{"formula": "CaAs₂O₆", "sg": "P-31m, #162", "xc": "r2SCAN+rVV10", "magnetic moment per formula unit [μB]": 0.00}
{"formula": "strontium palladium silicide (SrPdSi)", "sg": "P2₁3, #198", "xc": "r2SCAN", "net moment per formula unit [μB]": 0.00}
{"formula": "strontium yttrium ruthenium oxide (Sr₂YRuO₆)", "sg": "R-3, #148", "xc": "AM05", "remark": "another spin order may be lower", "total spin moment [μB/formula unit]": 2.98}
{"formula": "marcasite-type FeP₂", "xc": "r2SCAN", "total magnetic moment [μB per formula unit]": 0.00}
{"formula": "LaTiF7", "sg": "P21", "xc": "r2SCAN", "net magnetic moment [μB/formula unit]": 0.00}
{"formula": "zirconium manganese aluminum arsenide (Zr₃Mn₃AlAs₂)", "sg": "P-62m, #189", "xc": "r2SCAN", "net moment [μB/formula unit]": 8.19}
{"formula": "barium vanadium oxide (BaV₄O₉)", "sg": "Pmmn, #59", "xc": "r2SCAN", "remark": "another spin order may be lower", "magnetic moment per formula unit [μB]": 4.00}
{"formula": "Rb2VF2Br4", "sg": "I4/mmm", "xc": "PBEsol", "remark": "other calculations of this phase find no net moment", "total magnetic moment [μB per formula unit]": 1.00}
{"formula": "copper magnesium palladium fluoride (CuMgPdF₆)", "sg": "P4₂nm, #102", "xc": "r2SCAN", "total magnetic moment per formula unit [μB]": 0.00}
{"formula": "In₄SbS₈", "sg": "Cm, #8", "xc": "r2SCAN+rVV10", "net moment [μB/formula unit]": 0.99}
{"formula": "Y₂Rh₃Sn₅ intermetallic", "sg": "Cmc2₁, #36", "xc": "PBE", "net magnetic moment [μB per formula unit]": 0.00}
{"formula": "NdAuPb intermetallic", "sg": "P-3m1, #164", "xc": "r2SCAN+D3(BJ)", "remark": "another spin order may be lower", "net magnetic moment [μB per formula unit]": 4.02}